MACE-MPA-0 (machine-learned potential) predicts that SrMg<sub>5</sub> in #191 has a cell volume per atom of 27.9 Å³/atom.

r²SCAN predicts that Na<sub>4</sub>Y<sub>3</sub>CrS<sub>8</sub> in #166 has a cell volume per atom of 21.5 Å³/atom.

r²SCAN+rVV10 gives In3Te in Imma a cell volume per atom of 28.4 Å³/atom.

HSE06 gives VRuCoSi<sub>3</sub> in #160 (+2% equibiaxial strain in (0001)) a cell volume per atom of 14.1 Å³/atom.

r²SCAN+rVV10 gives Ag<sub>2</sub>BeGeSe<sub>4</sub> in #82 a cell volume per atom of 22.6 Å³/atom.

LDA predicts that Zn3WN4 in I-42m has a cell volume per atom of 11.8 Å³/atom.

r²SCAN+U gives KCeO<sub>2</sub> in #166 a cell volume per atom of 18.0 Å³/atom.

PBEsol predicts that Y4InTe2S in I4/mmm has a cell volume per atom of 26.4 Å³/atom.

HSE06 predicts that K<sub>3</sub>NaMoWO<sub>8</sub> in #156 (ε_[11-20] = +1%, uniaxial) has a cell volume per atom of 17.7 Å³/atom.

GAM gives Hg<sub>4</sub>PbSe<sub>2</sub>Te<sub>3</sub> in #160 a cell volume per atom of 39.0 Å³/atom.

SevenNet-l3i5 (machine-learned potential) gives V<sub>5</sub>Cr<sub>3</sub> in #123 a cell volume per atom of 12.6 Å³/atom.

r²SCAN predicts that Nd<sub>4</sub>Mg<sub>7</sub>Ge<sub>6</sub> in #12 has a cell volume per atom of 22.9 Å³/atom.

r²SCAN gives MgCuGe in #129 a cell volume per atom of 16.4 Å³/atom.

MACE-MPA-0 (machine-learned potential) predicts that Mg4CuS5 in Immm has a cell volume per atom of 17.4 Å³/atom.

mBEEF predicts that Hf<sub>2</sub>CrAuC in #123 (at p = 4 GPa) has a cell volume per atom of 14.8 Å³/atom.

r²SCAN+rVV10 predicts that Bi<sub>2</sub>MgSe<sub>4</sub> in #227 has a cell volume per atom of 29.3 Å³/atom.